DFT results

crystal; functional; result
hexagonal NiSb(0001)/orthorhombic AuSn4(010), lattice match 3; r2SCAN+rVV10; "minimum atom–atom distance between film and substrate 2.49 angstrom; work function difference (film minus the substrate) 0.162 eV"
P-6m2 MoP(10-10) on Pmn21 Cu2CdSiS4(110); r2SCAN+rVV10; "minimum atom–atom distance between film and substrate 2.24 angstrom; interface dipole 0.770 eV"
hexagonal YGa2(0001)/tetragonal Zr3GeO8(001); r2SCAN+rVV10; "minimum atom–atom distance between film and substrate 2.15 angstrom; interface dipole -0.177 eV"
Pa-3 FeS2(100) on Cmc21 SrBi2Ta2O9(100); r2SCAN+rVV10; "minimum atom–atom distance between film and substrate 2.04 angstrom; interface dipole -0.80 eV"
cubic Ti2C(111)/cubic ZrO2(111); r2SCAN+rVV10; "minimum atom–atom distance between film and substrate 2.05 angstrom; interface dipole 1.07 eV"
monoclinic Ir4Si5(001)/trigonal MgBr2(0001); r2SCAN+rVV10; "minimum atom–atom distance between film and substrate 3.14 angstrom; interface dipole 0.659 eV"
bcc Mo(110)/cubic CaO(100), lattice match 2; r2SCAN+rVV10; "minimum atom–atom distance between film and substrate 2.03 angstrom; interface dipole 2.86 eV"
Fm-3m Pd(100) on Cmc21 Sr2Nb2O7(010), fit 2; r2SCAN+rVV10; "minimum atom–atom distance between film and substrate 2.21 angstrom; interface dipole 1.31 eV"
cubic TiC(100)/cubic MgSe2(100); r2SCAN+rVV10; "minimum atom–atom distance between film and substrate 2.08 angstrom; interface dipole -0.67 eV"
Pm-3m Sc3InN(111) on R-3m Ge4As2Te7(0001); r2SCAN+rVV10; "minimum atom–atom distance between film and substrate 2.76 angstrom; interface dipole -0.25 eV"
TiSi2(001) [Fddd]/hexagonal PbI2(0001) [4H polytype]; r2SCAN+rVV10; minimum atom–atom distance between film and substrate 2.95 angstrom
cubic ScAs(100)/columbite CaNb2O6(100); r2SCAN+rVV10; "minimum atom–atom distance between film and substrate 2.34 angstrom; interface dipole 3.19 eV"
cubic PdCu3(111)/trigonal ZrSe2(0001); r2SCAN+rVV10; "minimum atom–atom distance between film and substrate 2.44 angstrom; interface dipole -0.27 eV"
monoclinic Ni3Sn4(100)/TiO2(112) [I41/amd]; r2SCAN+rVV10; minimum atom–atom distance between film and substrate 1.83 angstrom
orthorhombic Cu3Sn(100)/orthorhombic KO(111); r2SCAN+rVV10; "minimum atom–atom distance between film and substrate 3.13 angstrom; interface dipole 2.62 eV"
tetragonal WSi2(001)/cubic Rb2TeCl6(100); r2SCAN+rVV10; "minimum atom–atom distance between film and substrate 2.22 angstrom; interface dipole 0.95 eV"